Computed values

With LDA, we obtain for magnesium aluminum oxide spinel (Fd-3m, cubic) (-3% biaxial strain in the (001) plane) (remark: doubtful) a direction-averaged hole mass mh (harmonic mean) of 1.821 m_e.

With PBE, we obtain for ScInN2 (P-4m2) a direction-averaged hole mass mh (harmonic mean) of 1.159 m_e.

Calculations on trigonal CdBeSSe (P3m1, trigonal) with PBE yield a direction-averaged hole mass mh (harmonic mean) of 0.381 m_e.

With LDA, we obtain for trigonal ordered MoS0.25Se1.75 (P3m1, trigonal) (+0.5% biaxial strain in the (0001) plane) a direction-averaged hole mass mh (harmonic mean) of 0.970 m_e.

With PBE, we obtain for Li4SrSe2Br2 (P4/mmm) (-1.5% uniaxial strain along [110]) a direction-averaged hole mass mh (harmonic mean) of 0.864 m_e, a ΔE vs. the undeformed cell of 0.800 meV per atom and a uniaxial normal stress (compression negative) of -0.620 GPa.

With PBE, we obtain for orthorhombic Zn2MgO3 (Cmc21, orthorhombic) (+3% biaxial strain in the (001) plane) (remark: doubtful) a direction-averaged hole mass mh (harmonic mean) of 0.776 m_e.

Calculations on Zn2SeTe (P-4m2) (+1% uniaxial strain along [001]) with r²SCAN+rVV10 yield a direction-averaged hole mass mh (harmonic mean) of 0.245 m_e.

With PBEsol, we obtain for orthorhombic SnGe2C3 (Imm2, orthorhombic) a direction-averaged hole mass mh (harmonic mean) of 0.319 m_e, an arithmetic mean of the Voigt and Reuss shear moduli of 124.2 GPa, a modulus of elasticity (Hill average) of 298.0 GPa, a Poisson's ratio νH in the Hill approximation of 0.200 and a calculated Vickers hardness (empirical relation) of 18.75 GPa.